Calculated properties

Ca6Se5Te [C2/m] | r²SCAN+rVV10 and r²SCAN | Fröhlich α (holes) 1.58 | hole polaron binding energy 51 meV | hole-polaron mass m_pol 0.80 m0 | average LO phonon energy 32 meV
magnesium molybdate [Cmcm] | r2SCAN | Fröhlich α (holes) 2.85 | hole polaron binding energy 215 meV | hole-polaron mass m_pol 2.9 m0 | average LO phonon energy 72 meV
O12Rh2Se4Sr [P2/m] | r2SCAN | Fröhlich α (holes) 3.30 | hole polaron binding energy 187 meV | average LO phonon energy 55 meV
BLaO6W [P2_1] | r2SCAN | Fröhlich α (holes) 6.27 | average LO phonon energy 51 meV
aluminium orthovanadate [Cmcm] | r2SCAN | Fröhlich α (holes) 2.67 | hole polaron binding energy 254 meV | hole-polaron mass m_pol 3.6 m0 | average LO phonon energy 92 meV
zirconium nickel gallium antimonide (Zr2Ni2GaSb) [I-42d] | r2SCAN | Fröhlich α (holes) 0.306 | hole polaron binding energy 9.8 meV | average LO phonon energy 32 meV
discandium trisulfide [C2/m] | r2SCAN | Fröhlich α (holes) 1.32 | hole polaron binding energy 61 meV | hole-polaron mass m_pol 0.86 m0 | average LO phonon energy 45 meV
As6O24SrTi4 [R-3] | r2SCAN | Fröhlich α (holes) 13.6 | average LO phonon energy 68 meV
skutterudite CeFe4P12 | r2SCAN | Fröhlich α (holes) 0.324 | hole polaron binding energy 12 meV | hole-polaron mass m_pol 0.87 m0 | average LO phonon energy 37 meV
cesium lanthanum zinc telluride (CsLaZnTe3) [Cmcm] | r²SCAN+rVV10 and r²SCAN | Fröhlich α (holes) 2.06 | hole polaron binding energy 35 meV | hole-polaron mass m_pol 0.99 m0 | average LO phonon energy 17 meV
magnesium zirconium nickel antimonide (MgZrNi2Sb2) [I-42d] | r2SCAN | Fröhlich α (holes) 0.140 | hole polaron binding energy 4.4 meV | hole-polaron mass m_pol 0.36 m0 | average LO phonon energy 31 meV
Bi2Mo3O12 [C2/c] | r2SCAN | Fröhlich α (holes) 3.78 | hole polaron binding energy 187 meV | hole-polaron mass m_pol 3.8 m0 | average LO phonon energy 47 meV
Ag2AlS4Sb [P1] | r2SCAN | Fröhlich α (holes) 1.44 | hole polaron binding energy 43 meV | hole-polaron mass m_pol 1.3 m0 | average LO phonon energy 29 meV
alpha-zirconium tungstate | r2SCAN | Fröhlich α (holes) 7.36 | average LO phonon energy 61 meV
strontium magnesium nitride (SrMg2N2) [P-3m1] | r2SCAN | Fröhlich α (holes) 2.37 | hole polaron binding energy 144 meV | average LO phonon energy 59 meV
strontium calcium oxide (Sr5CaO6) [C2/m] | r2SCAN | Fröhlich α (holes) 4.40 | hole polaron binding energy 276 meV | hole-polaron mass m_pol 5.0 m0 | average LO phonon energy 59 meV
I2O15S4 [P1] | r²SCAN+rVV10 and r²SCAN | Fröhlich α (holes) 5.96 | average LO phonon energy 54 meV
zirconium ruthenium antimonide (Zr2Ru3Sb2) [R3m] | r2SCAN | Fröhlich α (holes) 0.258 | hole polaron binding energy 8.3 meV | hole-polaron mass m_pol 0.50 m0 | average LO phonon energy 32 meV
thallium cadmium bromide (TlCdBr3) [Pnma] | r²SCAN+rVV10 and r²SCAN | Fröhlich α (holes) 6.38 | average LO phonon energy 15 meV